In3Al2SbTe6 [No. 12] by HSE => cell volume 721.5 Å³, number of atoms in the cell 24
Pd3Se4 [No. 227] by PET-OMat-S (machine-learned potential) => cell volume (Z = 8) 1198 Å³, volume per atom 21.39 Å³
Mn5SSe3Te [No. 160] by r²SCAN (remark: not the ground state) => cell volume (hexagonal axes) 791.4 Å³, number of atoms in the cell 30
MgLa2 [No. 139] by vdW-DF3-opt2 => cell volume (Z = 2) 193.5 Å³
Zr4CO [No. 10] by SevenNet-l3i5 (machine-learned potential) => cell volume (Z = 1) 98.35 Å³
MgHg2Pb2Se5 [No. 119] by r²SCAN => cell volume (Z = 2) 651.1 Å³
cubic boron nitride by WC => cell volume 47.34 Å³, number of formula units Z 4, volume per atom 5.917 Å³
C10H16Cl4N6Pd [No. 2] by r2SCAN+rVV10 => cell volume (37 atoms) 392.6 Å³, volume per atom 10.61 Å³
tetragonal perovskite SnTiO3 by GGA-PBEsol => cell volume (5 atoms) 64.61 Å³, volume per atom 12.92 Å³
Ti2Zr2BiSb [Cmcm] by HSEsol => cell volume 498.0 Å³, number of atoms in the cell 24
LiLa2RuO6 [P21/c] by GGA-PBE (remark: not the ground state) => cell volume 252.8 Å³, number of atoms in the cell 20
Li2CoO2 [No. 164] by r²SCAN => cell volume (5 atoms) 42.35 Å³
ReB3 (rhenium triboride) [No. 166] by r2SCAN+SOC => cell volume (hexagonal axes, Z = 6) 217.5 Å³
Cs2RbAg3As2 [No. 166] by PET-MAD-S 1.6+D3(BJ) (machine-learned potential) => cell volume (hexagonal axes, Z = 3) 758.0 Å³, volume per atom 31.58 Å³
LaVN2Br2 [Pmm2] by PBE+D3(BJ) => cell volume (6 atoms) 125.6 Å³
Mg2ZnTe3 [I-4m2] by PET-MAD-S 1.6 (machine-learned potential) => cell volume 382.6 Å³, number of atoms in the cell 12, volume per atom 31.89 Å³
CsYP4O12 [No. 14] by r²SCAN => cell volume 979.9 Å³, number of atoms in the cell 72
InGaS3 [No. 169] by r²SCAN => cell volume (Z = 6) 718.2 Å³, volume per atom 23.94 Å³
La2Ir2RhHg [No. 12] by GGA-PBEsol => cell volume 234.9 Å³, number of atoms in the cell 12, volume per atom 19.57 Å³
Se (elemental selenium) [No. 152] by GGA-PBE (remark: doubtful: it relaxed to a cell whose proportions differ from the given one's by over 8%) => cell volume 88.91 Å³, number of atoms in the cell 3
MnFe3Ni12 [No. 123] by GGA-PBEsol => cell volume (16 atoms) 170.7 Å³, volume per atom 10.67 Å³
AuGaSeTe [No. 187] by LDA => cell volume 214.0 Å³, number of atoms in the cell 8
NiPdTe [No. 129] by r²SCAN => cell volume 101.4 Å³, number of formula units Z 2
SrCa2CO [No. 156] by SevenNet-l3i5 (machine-learned potential) => cell volume (Z = 1) 134.9 Å³, volume per atom 26.97 Å³